Calculated properties

* K2NpBr2Cl4 (C2/m): r2SCAN+rVV10 energy above hull 12 meV/atom, cohesive energy 3.80 eV/atom, density 3.65 g/cm³, formation energy with spin-orbit coupling -2.138 eV/atom
* LaC2AtO6 (C2/c): r²SCAN energy above hull 43 meV/atom, density 5.05 g/cm³, formation energy with spin-orbit coupling -1.917 eV/atom